Calculated properties

LiAlTe2 in I-42d, Li vacancy / r2SCAN+rVV10 with HSE06 band edges (remark: further charges may be stable) / (0/−) acceptor level above the valence band: 0.65 eV / (0/−) acceptor level below the conduction band: 2.44 eV
GaAlSb2 in P-4m2, Mg on Al's site / r2SCAN+rVV10 with HSE06 band edges / (0/−) acceptor level above the valence band: 0.02 eV / (0/−) acceptor level below the conduction band: 1.08 eV
NASICON-type RbSn2(PO4)3, Ni_Sn center, 6c site (0, 0, 0.15) / r2SCAN with HSE06 band edges (remark: further charges may be stable) / (0/−) acceptor level above the valence band: 1.89 eV / (0/−) acceptor level below the conduction band: 3.82 eV / (−/2−) double acceptor level above the valence band: 2.97 eV / (−/2−) double acceptor level below the conduction band: 2.73 eV
BaAl2(P2O7)2 in P-1, interstitial O / DD-RSH-CAM / (−/2−) double acceptor level above the valence band: 4.77 eV / (−/2−) double acceptor level below the conduction band: 5.51 eV
antiferrodistortive strontium titanium trioxide, O_i center / r2SCAN with HSE06 band edges (remark: further charges may be stable; By its imaginary polar vibration the perfect crystal would distort at 0 K, and these numbers are for the undistorted form) / (0/2−) transition level above the valence band: 2.14 eV / (0/2−) transition level below the conduction band: 1.25 eV
Lu6Ge4O17 in P2/c, Sb on Ge's site, site 4g at 0.28 0.08 0.23 / r2SCAN with HSE06 band edges (remark: further charges may be stable) / (+/−) transition level above the valence band: 3.38 eV / (+/−) transition level below the conduction band: 1.99 eV
Zn2P2S6 in C2/m, N on S's site, site 8j at 0.25 0.33 0.25 / HSE06 / (+/−) transition level above the valence band: 0.45 eV / (+/−) transition level below the conduction band: 2.73 eV
alpha-quartz silicon(IV) oxide in P3_221, F_O–Mg_Si center / r2SCAN / (0/−) acceptor level above the valence band: 1.39 eV